Simulation summary

a learned potential, harmonic, on a structure that the potential relaxed and DFT didn't gives Si2OS3 (P-4n2) a ratio of the lowest phonon gap's upper edge to its lower (1 if there is no gap) by a learned potential of 1.15, a zero-point energy by a learned potential of 69.9 meV per atom and a vibrational entropy at 298 K by a learned potential of 124.8 J/(mol K).